## Y3Cu2 (space group Cmmm, no. 65)
the RPA on a reaction (on r2SCAN's orbitals) results
RPA energy released on H2 uptake: 2.20 eV per molecule